First-principles data

junction between AgNb0.75Ta0.25O3 and Na0.5K0.5NbO3, coherently strained to (001)-oriented Na0.5K0.5NbO3 by a dielectric-dependent hybrid + SOC => valence band step from Na0.5K0.5NbO3 to AgNb0.75Ta0.25O3 0.649 eV, theoretical E_g(AgNb0.75Ta0.25O3) 2.444 eV, theoretical E_g(Na0.5K0.5NbO3) 3.067 eV